DFT results

* zinc-blende GaSb (space group F$\bar{4}$3m): B3LYP theoretical minimum direct band gap 0.37 eV [expt.: band gap 0.72 eV (sphalerite, at Γ)]
* kesterite-type Cu$_{2}$GeS$_{4}$Zn: strained cells' stresses (r2SCAN) AMSET input longitudinal modulus 133 GPa
* Ag$_{2}$BaSnS$_{4}$(010) (I222)/Mg$_{2}$Ge(111) (Fm$\bar{3}$m) interface: r2SCAN+rVV10 with HSE06 band edges VBO (film − the substrate) -1.26 eV, CBO (film − the substrate) -0.37 eV
* potassium cobalt sulfide (K$_{2}$Co$_{3}$S$_{4}$) (space group Fmmm): r2SCAN with spin–orbit coupling net spin magnetization 0.19 T
* CuGeSe$_{7}$Y$_{3}$ (space group P6$_{3}$), Y vacancy defect (Vac$_{Y}$): r2SCAN with HSE06 band edges (remark: further charges may be stable) number of unpaired spins in charge state +1 0.00, number of unpaired spins in charge state -2 1, number of unpaired spins in charge state -3 0.00
* Sr-Ca-Mg compound SrCaMg$_{2}$ (space group Fm$\bar{3}$m): DFT-r2SCAN (remark: metallic, and in good metals electrons carry most of the heat) K/G 1.75, longitudinal wave velocity 4.38 km s⁻¹, transverse speed of sound 2.50 km s⁻¹, Debye sound velocity v$_{D}$ 2.77 km s⁻¹, T$_{Debye}$ 255 K, minimum lattice thermal conductivity 0.50 W m-1 K-1
* Ga-Sn-Bi compound GaSn$_{2}$Bi (space group P4/mmm): r2SCAN+rVV10 main component V$_{zz}$ of the EFG tensor at Ga 0.58 ×10²¹ V/m², η of the EFG at Ga 0.00, modulus of the gallium nuclear quadrupole coupling e²Qq/h 2.41 MHz, maximum gallium nuclear quadrupole resonance (NQR) frequency 1.20 MHz, main component V$_{zz}$ of the EFG tensor at Sn 3.10 ×10²¹ V/m², η of the EFG at Sn 0.81
* magnesium manganese selenide (MgMnSe$_{2}$) (space group P$\bar{4}$m2): PBEsol+DMFT maximum long-time d-shell magnetic moment in the paramagnetic phase 4.805 μB, instantaneous d-shell moment (maximum over sites) 4.825 μB
* Ca-Mg-Ag compound CaMg$_{2}$Ag (space group Cmcm), (010) surface, top layer Ca, then 2 Mg: DFT-r2SCAN surface energy 0.66 J/m²
* CuAu(101)/corundum-structured Al$_{2}$O$_{3}$(01$\bar{1}$2) interface: r2SCAN+rVV10 interlayer distance at the interface 2.25 Å
* H$_{6}$K$_{2}$O$_{6}$Pb (space group R$\bar{3}$), O-site S (S$_{O}$), 1-in-24 replacement: DFT-r2SCAN (remark: doubtful) theoretical largest energy gap near the Fermi level 2.187 eV
* As$_{2}$Ba$_{2}$O$_{2}$Zn$_{3}$ (space group I4/mmm), n-type carriers: HSE06 with spin–orbit coupling thermoelectric power (TEP) at 600 K with doping of 1e+18 per cubic centimetre -462 μV/K, thermoelectric power (TEP) at 600 K with doping of 1e+19 per cubic centimetre -270 μV/K, thermoelectric power (TEP) at 600 K with doping of 1e+20 per cubic centimetre -107 μV/K
* potassium lithium indium chloride (KLiInCl$_{5}$) (space group C2/c): r2SCAN+rVV10 main component V$_{zz}$ of the EFG tensor at K 2.24 ×10²¹ V/m², η of the EFG at K 0.54, modulus of the potassium nuclear quadrupole coupling e²Qq/h 3.26 MHz, maximum potassium nuclear quadrupole resonance (NQR) frequency 1.71 MHz, main component V$_{zz}$ of the EFG tensor at Li 0.039 ×10²¹ V/m², η of the EFG at Li 0.35
* Gd2VO4(AsO4) (space group I-4m2): DFT-r2SCAN cell volume per atom 13.7 Å³/atom
* Cs2ThI8 (space group C2/m): r2SCAN+rVV10 d$_{NN}$(I–I) 2.79 Å, closest Th–I contact distance 3.08 Å, closest Cs–I contact distance 3.72 Å
* PdIn4 (space group P4/nbm), (001) surface, 5.8 Å film: DFT-r2SCAN (remark: doubtful) surface energy 0.50 J/m²
* niobium sulfide (NbS) (space group P$\bar{6}$m2): PBEsol+DMFT at 600 K with a fixed double counting magnetic-ion character at the poorer band edge in DMFT, set to 0 if gapless or if a wide band determines the gap 0.00 %
* BaSr4Au2O8 (space group I4/mmm): DFT-HSE06 theoretical E$_{g}$ 3.02 eV
* B$_{4}$InN$_{2}$P$_{3}$ (space group R3m): r2SCAN+rVV10 formation energy from the elements -0.24 eV atom⁻¹
* calcio-olivine (Ca$_{2}$O$_{4}$Si): DFT-r2SCAN closest Si–O contact distance 1.63 Å, closest Ca–O contact distance 2.29 Å
* sodium strontium zinc arsenide (Na$_{2}$SrZnAs$_{2}$) (space group Pmc2$_{1}$): r2SCAN shifted to the HSE06 gap n$_{∞}$ 3.07, high-frequency relative permittivity 9.43, RI at 589 nm 3.53, long-wavelength refractive-index anisotropy 0.105, birefringence Δn at 589 nm 0.323, photon energy at which the direct absorption coefficient reaches 1 μm⁻¹ 0.85 eV
* barium calcium neptunium oxide (Ba$_{2}$CaNpO$_{6}$) (space group P2$_{1}$/c): DFT-HSE06 theoretical minimum direct band gap 4.35 eV
* silver magnesium tin selenide (AgMgSn$_{2}$Se$_{4}$) (space group P2/m): DFT-r2SCAN Bader partial charge averaged over Ag sites 0.39 e, Bader partial charge averaged over Mg sites 1.66 e, Bader partial charge averaged over Sn sites 1.03 e, Bader partial charge averaged over Se sites -1.03 e
* InCdTiCl6 (space group P312): DFT-PBEsol Hill shear modulus 6.96 GPa, VRH-averaged elastic modulus E 18.61 GPa, second-order elastic constant C$_{11}$ 41.57 GPa, second-order elastic constant C$_{12}$ 24.34 GPa, second-order elastic constant C$_{13}$ 13.68 GPa, second-order elastic constant C$_{33}$ 15.85 GPa
* Br$_{4}$F$_{10}$H$_{4}$Si$_{3}$Y$_{4}$ (space group P$\bar{1}$): r2SCAN with independent particles and HSE06's gap, at long wavelengths long-wavelength birefringence in the independent-particle approximation 0.090, index of refraction n(λ → ∞) at the independent-particle level 1.74
* Ca2ZnGa3 (space group Cm), interstitial N: DFT-r2SCAN binding energy of a single interstitial N atom 0.26 eV, volume occupied by a single inserted N atom 10.2 Å^3, Δμ$_{tot}$ of the cell upon incorporation of a single N atom 0.00 μB
* Na-Mg-La compound NaMgLa$_{2}$ (space group Pmm2): PET-OMat-S (machine-learned potential) cell volume per atom 32.5 Å³/atom
* rhodium zirconium telluride (RhZr$_{2}$Te$_{4}$) (space group C2/m): r2SCAN+rVV10 PDOS(E$_{F}$) of rhodium 4d orbitals per eV per atom of Rh 1.13, PDOS(E$_{F}$) of zirconium 4d orbitals per eV per atom of Zr 0.83, PDOS(E$_{F}$) of tellurium 5s orbitals per eV per atom of Te 0.027, PDOS(E$_{F}$) of tellurium 5p orbitals per eV per atom of Te 0.27
* SrPt4ZnSb (space group R-3): DFT-r2SCAN imaginary dielectric function ε$_{2}$ (interband only) at 0.5 eV 56, imaginary dielectric function ε$_{2}$ (interband only) at 0.75 eV 52, imaginary dielectric function ε$_{2}$ (interband only) at 1 eV 40, imaginary dielectric function ε$_{2}$ (interband only) at 1.25 eV 37, imaginary dielectric function ε$_{2}$ (interband only) at 1.5 eV 31, imaginary dielectric function ε$_{2}$ (interband only) at 2 eV 27
* La3Pt4Sb4 (space group Immm): DFT-r2SCAN formation energy from the elements -1.11 eV atom⁻¹
* Bi$_{2}$SbTe(11$\bar{2}$0) surface (space group R$\bar{3}$m), film thickness 9.2 Å: DFT-PBEsol average nearest-neighbor distance ⟨d$_{NN}$⟩ 2.976 Å, separation of the film's two opposite outermost atomic planes 7.062 Å, shortest interatomic distance 2.904 Å
* manganese tin iodide (MnSnI$_{4}$) (space group P2/c): DFT-HSE06 theoretical minimum direct band gap 2.94 eV